stannite Ag2ZnSnS4
functional: r2SCAN meta-GGA
mean electronic permittivity: 6.90